First-principles data

formula & space group & method & unit cell volume [Å³] & number of formula units Z \\
\hline
BaInBi & P3m1, trigonal & r²SCAN & 114.2 & 1 \\